DFT results

| Formula | Symmetry | Functional | Remark | Result |
|---|---|---|---|---|
| USCl9 | P212121, #19 | r2SCAN+rVV10 | - | energy above hull 0.0 meV/atom; cohesive energy 3.18 eV/atom; density 3.17 g/cm³; formation energy with spin-orbit coupling -1.288 eV/atom |
| Sn2GaK5 | P21/m, #11 | DFT (r2SCAN) | - | energy above hull 0.0 meV/atom; cohesive energy 1.97 eV/atom; density 2.46 g/cm³; formation energy with spin-orbit coupling -0.265 eV/atom |
| PuAgO3 | Pnma, #62 | r2SCAN+U | - | energy above hull 140 meV/atom; density 9.47 g/cm³ |
| K3CmSi2O7 | P63/mmc, #194 | DFT (r2SCAN) | - | energy above hull 9 meV/atom; cohesive energy 5.59 eV/atom; density 4.14 g/cm³; net moment 7 μB per formula unit; formation energy with spin-orbit coupling -2.845 eV/atom |
| Zr3TeCl7 | P3m1, #156 | r2SCAN+rVV10 | - | energy above hull 5 meV/atom; cohesive energy 4.65 eV/atom; density 3.53 g/cm³; formation energy with spin-orbit coupling -1.955 eV/atom |
| V9O22 | P1, #1 | r2SCAN+U | - | energy above hull 87 meV/atom; density 3.69 g/cm³ |
| BaBOF3 | P21/c, #14 | DFT (r2SCAN) | - | energy above hull 0.0 meV/atom; cohesive energy 5.85 eV/atom; density 4.72 g/cm³ |
| SmGdO2S | P3m1 | DFT (r2SCAN) | 4f levels left out | energy above hull 1 meV/atom; density 7.07 g/cm³; net moment without the 4f moments of Sm 0.00 μB per formula unit |